Q: What does DFT-r2SCAN give for Ga in dilute solid solution in monoclinic Nb$_{5}$TiC$_{6}$ (space group C2/m)?
A: The enthalpy of solution of Ga is 2.71 eV, the solution energy of Ga at the solubility limit is 2.74 eV and the change in crystal volume on incorporating a single gallium impurity is 0.9 Å^3.